Simulation summary

When BaBeGeO4 (space group P31c) is calculated with r2SCAN meta-GGA, the volume of the unit cell is 193.6 Å³ and the number of atoms in the cell is 14.
We ran DFT (PBEsol) on β-SrCN2 and found that its volume of the unit cell (hexagonal axes, 12 atoms) is 203.2 Å³.
When Au2 Ca2 Cu3 (space group C2/m) is calculated with PET-MAD-S 1.6 (machine-learned potential), the volume of the unit cell is 263.5 Å³, the number of formula units Z is 2 and the volume per atom is 18.82 Å³.
We ran DFT (PBE) on CdMgSSe (space group P3m1) and found that its volume of the unit cell is 105.4 Å³ and its number of formula units Z is 1.
We ran PET-OMat-S (machine-learned potential) on Mn1 Sb1 Ti1 (space group Pnma) and found that its volume of the unit cell (Z = 4) is 209.9 Å³.
We ran PET-OMat-S (machine-learned potential) on Al5 As2 P2 Sb1 (space group Imm2) and found that its volume of the unit cell is 472.3 Å³ and its number of atoms in the cell is 20.
We ran r2SCAN+U+rVV10 on Br8 Co2 Li1 Rb1 (space group P-1) and found that its volume of the unit cell is 349.4 Å³ and its number of formula units Z is 1.
We ran r2SCAN meta-GGA on Li1 O5 Sb1 Si1 (space group C2/c) and found that its volume of the unit cell (32 atoms) is 370.9 Å³ and its volume per atom is 11.59 Å³.
We ran r2SCAN meta-GGA on Fe10 Si2 Y1 (space group Immm) and found that its volume of the unit cell (Z = 2) is 336.4 Å³.
We ran r2SCAN meta-GGA on Pt1 Rh7 (space group Fm-3m) and found that its volume of the unit cell is 445.1 Å³ and its number of atoms in the cell is 32.
When L10 PdAg (space group P4/mmm) is calculated with r2SCAN meta-GGA, the volume of the unit cell is 31.98 Å³ and the number of formula units Z is 1.
When C1 Co2 O1 Pb1 (space group Fmmm) is calculated with DFT (PBE), the volume of the unit cell (40 atoms) is 621.2 Å³.
When Al1 La3 O1 (space group Pm-3m) is calculated with HSE06 hybrid DFT, the volume of the unit cell (5 atoms) is 127.3 Å³.
We ran DFT (PBEsol) on Ba1 Ca1 F4 (space group R-3m) and found that its volume of the unit cell (hexagonal axes) is 294.8 Å³ and its number of formula units Z is 3.
When FeSiO3 (space group C2/c) is calculated with r2SCAN+U, the volume of the unit cell (Z = 8) is 431.2 Å³.
We ran DFT (PBEsol) on Pb4 S2 Se3 Sn4 Te3 (space group P2/m) and found that its volume of the unit cell (16 atoms) is 456.6 Å³.